{"compound": "ScHfAg6", "space_group": "Pmm2", "method": "r2SCAN meta-GGA", "E_f [eV per atom]": -0.10}
{"compound": "Tl2LiAgIBrCl2", "space_group": "Pmm2", "method": "DFT (PBEsol)", "E_f [eV per atom]": -0.94}
{"compound": "RbLi2SbBr6", "space_group": "R-3", "method": "PET-OMAD-S (machine-learned potential)", "E_f [eV per atom]": -1.35}
{"compound": "Hf0.733Zn0.267Rh", "space_group": "Pm-3m", "system": "statistically disordered mixed crystal", "method": "r2SCAN meta-GGA", "remark": "The cell didn't keep the structure that is given, since it was strained by 7%, so its values are those of a distorted form", "E_f [eV per atom]": -0.86}
{"compound": "K2AgIn3Se6", "space_group": "C2/c", "method": "r²SCAN+rVV10", "E_f [eV per atom]": -0.91}
{"compound": "TiNbCP", "space_group": "P63mc", "method": "r2SCAN meta-GGA", "E_f [eV per atom]": -1.05}
{"compound": "Ga2Si2O7", "space_group": "C2/m", "method": "SevenNet-0 (machine-learned potential)", "E_f [eV per atom]": -2.34}
{"compound": "CaZn4Al2", "space_group": "I4/mmm", "method": "r2SCAN meta-GGA", "E_f [eV per atom]": -0.15}
{"compound": "ordered Sn3AsTe0.5Se1.5", "space_group": "C2/m", "method": "r²SCAN+rVV10", "E_f [eV per atom]": -0.25}
{"compound": "Sr2Ag3InSb4", "space_group": "P-4m2", "method": "r²SCAN+rVV10", "E_f [eV per atom]": -0.44}
{"compound": "Co3Tl2O8", "space_group": "C2/m", "method": "OFR2", "remark": "doubtful: it includes the strain energy of another functional's geometry", "E_f [eV per atom]": -1.10}
{"compound": "Ag2Mg2TeO6", "space_group": "C2/m", "method": "r2SCAN meta-GGA", "E_f [eV per atom]": -1.59}